{"formula": "InNi6Sc12", "sg": "Im-3", "xc": "r2SCAN", "electron population outside the atomic regions per formula unit": 0.96}
{"formula": "PdCa4", "sg": "I41/amd", "xc": "r2SCAN", "electron population outside the atomic regions per formula unit": 0.63}
{"formula": "Ru2Y13", "sg": "P-1", "xc": "r2SCAN", "electron population outside the atomic regions per formula unit": 0.94}
{"formula": "Au6Ba14N3", "sg": "P3m1", "xc": "r2SCAN", "electron population outside the atomic regions per formula unit": 0.22}